First-principles data

Compound & Symmetry & Functional & Magnetic moment [μB/formula unit] \\
\hline
L21 Ni2ZrAl & - & vdW-DF2 & 0.00 \\
MgZn3Te4 & I-42m & r²SCAN+rVV10 & 0.00 \\
scandium hafnium nitride ScHf3N4 & Pm-3m, No. 221 & r2SCAN & 0.00 \\
CaBe2N2 & I4/mcm & r²SCANh & 0.00 \\
Th-Sn compound Th3Sn & Pm-3m, No. 221 & PBE & 0.00 \\
PtCrSbO6 & P42nm, No. 102 & r²SCAN+U & 0.00 \\
LaCoO3 & R-3c & r²SCAN+U & 0.00 \\
Y4TiSi2O9F6 & Cmcm, No. 63 & r²SCAN+rVV10 & 0.00 \\